Computed values

formula, space group, theory, remark, thermoelectric power of the undoped crystal at 300 K [μV/K], thermoelectric power of the undoped crystal at 600 K [μV/K], thermoelectric power of the undoped crystal at 900 K [μV/K]
Sr5Ge3, I4/mcm, r²SCAN+SOC, "The undoped crystal's own electrons and holes change the coefficient by 10 μV/K or more up to 10²¹ per cm³ at 300 K, up to 10²¹ at 600 K and up to 10²¹ at 900 K, and the second set's often at heavier doping and lower temperature too. Those values, of which some even have their sign reversed, hang on the overlap, and on giving electrons and holes the same relaxation time. r2SCAN can close a real gap. HSE06 gives these bands no gap", 17, 7, -10